We ran HSE06 hybrid DFT on cubic Sr3CaO4 in Pm-3m, No. 221 and found that its calculated least direct gap is 4.86 eV and its calculated band gap with spin-orbit coupling is 4.84 eV. When Li5AlCl8 in Cmmm is calculated with HSE06 hybrid DFT, the calculated least direct gap is 6.84 eV. When cubic diamond (carbon) is calculated with HSE06 hybrid DFT, the calculated least direct gap is 7.00 eV and the calculated band gap with spin-orbit coupling is 5.30 eV. Experimentally, it has a smallest direct gap of 7.35 eV (diamond) and a band gap of 5.4 eV (diamond, 300 K). We ran HSE06 hybrid DFT on KCu3O2(AsO4)2 in C2/m and found that its calculated least direct gap is 2.17 eV. We ran HSE06 hybrid DFT on tetragonal Fr2TlFeO4 in I-4, No. 82 and found that its calculated least direct gap is 2.70 eV and its calculated band gap with spin-orbit coupling is 2.58 eV. When cubic GaMo4Te4Se4 in F-43m, No. 216 is calculated with HSE06 hybrid DFT, the calculated least direct gap is 0.98 eV. We ran HSE06 hybrid DFT on SrLaMgTaO6 in F-43m and found that its calculated least direct gap is 5.22 eV, its calculated band gap with spin-orbit coupling is 5.13 eV and its calculated least direct gap with spin-orbit coupling is 5.13 eV. When trigonal TlPbMn2Cl8 in P-3, No. 147 is calculated with HSE06 hybrid DFT, the calculated least direct gap is 0.72 eV and the calculated band gap with spin-orbit coupling is 0.61 eV. When rhombohedral Rb4KCuSb2 in R-3m, No. 166 is calculated with HSE06 hybrid DFT, the calculated least direct gap is 1.48 eV, the calculated band gap with spin-orbit coupling is 1.28 eV and the calculated least direct gap with spin-orbit coupling is 1.32 eV. We ran HSE06 hybrid DFT on cubic cadmium pyroantimonate (Cd2Sb2O7) in Fd-3m, No. 227 and found that its calculated least direct gap is 2.38 eV and its calculated band gap with spin-orbit coupling is 2.24 eV. We ran HSE06 hybrid DFT on orthorhombic Cu3SiO4 in Cmme, No. 67 and found that its calculated least direct gap is 2.14 eV. We ran HSE06 hybrid DFT on rhombohedral TiV2MoO6 in R3, No. 146 and found that its calculated least direct gap is 1.86 eV. When orthorhombic NiPtO3 in Pna2_1, No. 33 is calculated with r2SCAN+U, the calculated least direct gap is 1.62 eV. When Li2MnSnCl8 in P2/m is calculated with HSE06 hybrid DFT, the calculated least direct gap is 2.73 eV and the calculated band gap with spin-orbit coupling is 2.68 eV. When trigonal SrRhTeO6 in P312, No. 149 is calculated with HSE06 hybrid DFT, the calculated least direct gap is 1.81 eV. When triclinic C18H17ClO2S in P-1, No. 2 is calculated with HSE06 hybrid DFT, the calculated least direct gap is 4.08 eV and the calculated band gap with spin-orbit coupling is 4.06 eV.